DFT results

CaAg6Al6 (C2/m), neutral Ca-on-Ag antisite (site 1 of 3), 26-atom cell, from the pure elements
functional: optPBE-vdW
remark: doubtful: it includes the strain energy of another functional's geometry
E_form: -0.94 eV

orthorhombic indium molybdate, neutral vacancy on the oxygen sublattice, site 8d at 0.24 0.33 0.49, O-rich
functional: r²SCAN
E_form: 4.50 eV

Al2GaCo3 (P4/mmm, #123), neutral vacancy on the gallium sublattice, Ga-rich
functional: r²SCAN
E_form: 2.31 eV

ErSF (P4/nmm, #129), neutral vacancy on the sulfur sublattice, S-rich
functional: r²SCAN
E_form: 4.04 eV

enstatite (magnesium metasilicate), neutral vacancy on the oxygen sublattice, O-rich
functional: r²SCAN
E_form: 6.01 eV

Ga7PAs6 (Cm, #8), neutral vacancy on the gallium sublattice (site 6 of 7), 42-atom cell, from the pure elements
functional: HSE06
remark: doubtful: it includes the strain energy of another functional's geometry
E_form: 4.29 eV

Cd2STe (P3m1, #156), neutral tellurium interstitial, 36-atom cell, from the pure elements
functional: HSE06
E_form: 1.51 eV

InCo2Sc (P4/mmm, #123), neutral vacancy on the scandium sublattice, 32-atom cell, from the pure elements
functional: PBEsol
E_form: 4.15 eV